According to r2SCANh, CuPt-ordered GaAlAs<sub>2</sub> (R3m) has a low-frequency dielectric constant of 11.2.